{"compound": "ZrAl2BaO6", "space_group": "P21/c, #14", "system": "pressurized to 5 GPa", "method": "r²SCAN", "electron band mass [m_0]": 0.91}
{"compound": "Ag2CsSbSe4", "space_group": "I222, #23", "method": "r²SCAN+rVV10", "valence-band separation Ev1 − Ev2 [eV]": 0.94}
{"compound": "In0.25Ga0.75As0.3125P0.6875/InxAl1−xP (x = 0.375), strained to GaAs (001)", "method": "HSE06 + spin-orbit coupling", "barrier height for electrons going from In0.25Ga0.75As0.3125P0.6875 to In0.375Al0.625P [eV]": -0.0908, "barrier height for holes going from In0.25Ga0.75As0.3125P0.6875 to In0.375Al0.625P [eV]": 0.524, "theoretical Eg(In0.25Ga0.75As0.3125P0.6875) [eV]": 1.71, "theoretical Eg(In0.375Al0.625P) [eV]": 2.14}
{"compound": "half-Heusler RuTaSb", "system": "600 K", "method": "r²SCAN", "cutoff frequency for 50% of the phonon heat transport in 100 nm grains [1/cm]": 93, "cutoff frequency for 90% of the phonon heat transport in 100 nm grains [1/cm]": 165}
{"compound": "InCu2AgPd2", "space_group": "P-6m2, #187", "system": "pressurized to 4 GPa", "method": "HSE", "theoretical electronic band gap [eV]": 0.00}
{"compound": "Ag4RbCl7", "space_group": "Immm, #71", "method": "r²SCAN+rVV10", "optical absorption per unit volume of a small spherical particle in water between 400 and 700 nm [μm²/μm³]": 7.4, "optical absorption per unit volume of a small spherical particle in water between 700 and 1350 nm [μm²/μm³]": 39}
{"compound": "Cr2W", "space_group": "Fd-3m, #227", "method": "r²SCAN", "volume [Å³/atom]": 12.9}
{"compound": "Pd8Ti2Ge", "space_group": "Immm, #71", "method": "r²SCAN", "ħω_p [eV]": 2.28, "square root of the mean-square Fermi velocity [×10⁵ m/s]": 2.70, "ρ0λ product [×10⁻¹⁶ Ω m²]": 31.0, "lowest plasma frequency ωp [eV]": 1.49, "maximum plasma frequency [eV]": 2.77, "ρλ product along the best axis [×10⁻¹⁶ Ω m²]": 18.5}